DFT results

Calculations on SnO$_2$ (C2/m, No. 12) with HISS yield a conventional cell volume of 224.6 Å³, a number of atoms in the cell of 18 and a volume per atom of 12.48 Å³.
Calculations on Ca$_3$La$_3$Sb$_4$ (I4mm, No. 107) with DFT-r2SCAN yield a conventional cell volume (Z = 2) of 667.2 Å³ and a volume per atom of 33.36 Å³.
Calculations on half-Heusler GdNiSb with DFT-PBE yield a conventional cell volume (Z = 4) of 263.3 Å³.
Calculations on TiVCN (P3m1, No. 156) with DFT-PBEsol yield a conventional cell volume (4 atoms) of 37.24 Å³.
Calculations on Zr$_2$BeGe$_3$Se (P4/nmm, No. 129) with DFT-r2SCAN yield a conventional cell volume of 241.6 Å³ and a number of atoms in the cell of 14.
Calculations on CrSe (P6$_3$/mmc, No. 194) with PET-OMat-S (machine-learned potential) (remark: not the ground state) yield a conventional cell volume of 78.25 Å³, a number of atoms in the cell of 4 and a volume per atom of 19.56 Å³.
Calculations on MnN (C2, No. 5) with DFT-r2SCAN yield a conventional cell volume of 1088 Å³ and a number of formula units Z of 58.
With r2SCAN+rVV10, we obtain for Ra2IBrF2 (P4mm) a conventional cell volume (6 atoms) of 173.9 Å³.